At the AMSET without the carriers' screening of phonons (r2SCAN's bands fitted to HSE06's, with spin-orbit coupling) level, RhInS$_{3}$ (space group I4$_{1}$/amd) (temperature: 600, bands: hse06, carriers: electrons, doping: 19) shows a mobility of electrons at 600 K by AMSET of 38 cm²/(V s), a mobility of electrons at 600 K by AMSET along the second-best axis of 43 cm²/(V s), a share of polar phonons in the pure crystal's scattering of electrons at 600 K of 93 %, a rate at which polar phonons scatter electrons in the pure crystal at 600 K of 81.6 per ps, a mobility with 10¹⁹ electrons per cm³ at 600 K by AMSET of 33 cm²/(V s) and a conductivity with 10¹⁹ electrons per cm³ at 600 K by AMSET of 52 S/cm.

At the r2SCAN+SOC level, PaBiBa$_{2}$O$_{6}$ (space group Fm$\bar{3}$m) shows a r2SCAN gap with the coupling of 2.39 eV.

At the r2SCAN level, Zn$_{8}$TaZr$_{3}$ (space group R3m) shows a bulk modulus of 125 GPa.

At the r2SCAN level, LiMoO2(PO4) (space group P21/c) shows a nearest neighbours (P–O) of 1.53 Å, a nearest neighbours (Mo–O) of 1.68 Å and a nearest neighbours (Li–O) of 2.01 Å.

According to r2SCAN, Ruddlesden-Popper RuBa$_{2}$O$_{4}$ has a log moment slope with log volume of 0.95 and a hydrostatic bulk modulus of 116 GPa.

According to r2SCAN with HSE06 band edges, a Ba vacancy (V$_\text{Ba}$) in BaMg$_{3}$C$_{4}$O$_{12}$ (space group R32) (at the chemical potential limit most favorable to the defect) (remark: further charges may be stable) has a formation energy with Fermi level at valence band top (charge -1) of 3.01 eV and a formation energy with Fermi level at valence band top (charge -2) of 5.08 eV.

At the r2SCAN+rVV10 shifted to the HSE06 gap level, Ba$_{3}$Se$_{2}$S (space group C2/c) shows a refractive index at long wavelengths of 2.16, an electronic permittivity of 4.66, a refractive index at 589 nm of 2.28, a birefringence at long wavelengths of 0.001, a birefringence at 589 nm of 0.001 and a Abbe number of 12.

At the r2SCAN+U level, V$_{2}$Fe$_{4}$SrO$_{12}$ (space group R$\bar{3}$) shows a shear modulus of 40 GPa and a Young's modulus of 108 GPa.

At the dielectric-dependent PBE0 level, a GaN channel with an amorphous Ca$_{0.8}$Sc$_{0.2}$O$_{1.1}$ dielectric (remark: a learned potential made the glass) shows a computed insulator gap of 5.098 eV.

At the r2SCAN level, Sc2CuSb4 (space group P-4m2) (remark: metallic, and in good metals electrons carry most of the heat) shows a bulk over shear modulus of 2.40, a longitudinal sound speed of 4.23 km/s, a transverse sound speed of 2.19 km/s, a mean sound speed of 2.45 km/s, a Debye temperature of 256 K and a minimum lattice thermal conductivity of 0.59 W/(m K).

At the r2SCAN level, the 193Ir nuclear gamma resonance (NGR) spectrum of ZnIr$_{3}$Ti$_{2}$ (space group P4/mmm) shows a mean isomer shift against Ir metal of 0.69 mm/s.

At the OFR2 level, Ba2SrMnO6 (space group Fm-3m) (remark: doubtful: it includes the strain energy of another functional's geometry) shows an energy of formation of -2.31 eV per atom.

At the r2SCAN level, Al$_{4}$Zn$_{3}$CuCa$_{2}$ (space group P$\bar{4}$m2) shows a computed band gap of 0.00 eV.

At the optB88-vdW level, PbGa$_{4}$ (space group I4/m) (remark: doubtful: the pseudopotential, basis or grid may have caused an error) shows an elastic constant C11 of 49.51 GPa, an elastic constant C12 of 33.46 GPa, an elastic constant C13 of 34.38 GPa, an elastic constant C33 of 43.33 GPa and an elastic constant C44 of -28.19 GPa.

According to r2SCAN, Ga$_{3}$In$_{2}$P$_{3}$S$_{3}$ (space group Pmm2) (600 K) has a lattice thermal conductivity of 3.0 W/(m K), an isotopically pure lattice thermal conductivity of 3.0 W/(m K), a lattice thermal conductivity in 100 nm grains of 2.3 W/(m K), a lattice thermal diffusivity of 1.7 mm²/s, an isochoric heat capacity of 1.73 MJ/(m³ K) and a heat capacity weighted anharmonic linewidth percent of frequency of 3.5.

According to r2SCAN, Sn$_{3}$Pd$_{4}$Ba$_{2}$Ge (space group P$\bar{4}$m2) has a nearest neighbours (Pd–Ge) of 2.68 Å, a nearest neighbours (Pd–Sn) of 2.68 Å and a nearest neighbours (Ba–Sn) of 3.53 Å.